DFT results

HSE06 gives L12 Pt₃Ag (No. 221) a volume of the unit cell of 62.07 Å³ and a number of formula units Z of 1.

PBE gives Zr₃CN₂ (No. 139) a volume of the unit cell (Z = 2) of 148.9 Å³.

PBEsol gives CuHg₂AlSeS₃ (No. 8) a volume of the unit cell of 355.4 Å³ and a number of atoms in the cell of 16.

rMS-RPBEl gives IrPO₄ (No. 109) a volume of the unit cell (24 atoms) of 232.5 Å³ and a volume per atom of 9.690 Å³.

HSE06+D3(BJ) gives C₂₆H₈I₂F₁₄N₂O₄ (No. 2) a volume of the unit cell of 681.1 Å³, a number of formula units Z of 1 and a volume per atom of 12.16 Å³.

PBEsol gives YSc2InN4 (P4mm) a volume of the unit cell (Z = 1) of 98.95 Å³.

optB86b-vdW gives (SF₃)(BF₄) (No. 196) a volume of the unit cell (Z = 16) of 2857 Å³.

rigid-ion Morse (force field) gives MgZnO₂ (No. 156) a volume of the unit cell (12 atoms) of 142.6 Å³.

r²SCAN gives Mg₂W₃O₈ (No. 186) a volume of the unit cell of 287.0 Å³ and a number of formula units Z of 2.

r²SCAN gives BaCr₂Te₄ (No. 59) a volume of the unit cell of 918.1 Å³ and a number of atoms in the cell of 28.

r²SCAN gives ZrSi₅Ge₆ (No. 156) a volume of the unit cell (12 atoms) of 269.6 Å³.

PBEsol predicts that Ta₃WSi₈ (No. 5) has a volume of the unit cell (Z = 2) of 346.5 Å³ and a volume per atom of 14.44 Å³.

r2SCAN+U+rVV10 gives TlFe(CO₃)(SeO₃) (No. 146) a volume of the unit cell (hexagonal axes, Z = 3) of 412.2 Å³.

r²SCAN predicts that Sn₃As₄ (No. 176) has a volume of the unit cell of 460.3 Å³ and a number of atoms in the cell of 14.

HSE06 gives MgHgSn₂As₄ (No. 82) a volume of the unit cell (16 atoms) of 447.1 Å³.

r2SCAN+D3(BJ)-ATM predicts that Sr₃VBiO₈ (No. 160) has a volume of the unit cell (hexagonal axes, 39 atoms) of 600.0 Å³.